DFT results

When C4S6 (P21/c, monoclinic) is calculated with r²SCAN+D3(BJ), the volume of the unit cell (Z = 2) is 380.4 Å³.

When MnCuAuGa (F-43m) is calculated with r²SCAN, the volume of the unit cell (Z = 4) is 236.5 Å³ and the volume per atom is 14.78 Å³.